Computed values

thortveitite-type Mg2As2O7; r²SCAN; net moment 0.00 μB/formula unit
AuI [P42/ncm]; r2SCAN+rVV10; net moment 0.00 μB/formula unit
AgFeOF2 [Ima2]; r2SCAN+U; net moment 0.00 μB/formula unit
Fe3CoPd2 [P4/mmm]; rVV10 (remark: another spin order may be lower); net moment 10.65 μB/formula unit
matlockite-type BaHCl; r2SCAN+D3; net moment 0.00 μB/formula unit
Cs4CaMn3Cl12 [Im-3m]; r2SCAN+U+rVV10; net moment 0.00 μB/formula unit
Li2MgF4 [R3m]; r²SCAN; net moment 0.00 μB/formula unit
BaNi2Cu2Au2ZnSn2 [Immm]; r²SCAN; net moment 0.00 μB/formula unit